First-principles data

Formula; Space group; Functional; Remark; ΔH_mix relative to Bi6O8S (R-3) and Sb6O8S (R-3) [meV atom⁻¹]
triclinic Bi5SbO8S; P1, No. 1; PBEsol; doubtful: the cell and its end members may not have kept one structure; 0.699